Calculated properties

## orthorhombic SrScAgTe3 (space group Cmcm)
PET-OMAD-S (machine-learned potential) results
unit cell volume: 670.5 Å³
number of atoms in the cell: 24

## tetragonal MnCoAl2 (space group P4/mmm)
LDA results
unit-cell volume (4 atoms): 45.94 Å³

## monoclinic Na2NbReO6 (space group P2_1/c)
r2SCAN results
cell volume V: 230.4 Å³
number of formula units Z: 2

## B20 cobalt monosilicide
PBE results
cell volume: 86.89 Å³
number of formula units Z: 4

## orthorhombic KLaSi (space group Pnma)
r2SCAN results
unit-cell volume (Z = 4): 403.9 Å³

## orthorhombic IrMoO5 (space group Pmma)
PBEsol results
unit-cell volume: 159.5 Å³
number of formula units Z: 2

## tetragonal BaH(OH) (space group P4/nmm)
r2SCAN results
conventional cell volume: 112.1 Å³
number of atoms in the cell: 8

## tetragonal Au2CuPSe4 (space group I-4)
HSE06 results
cell volume V (Z = 2): 368.8 Å³
volume per atom: 23.05 Å³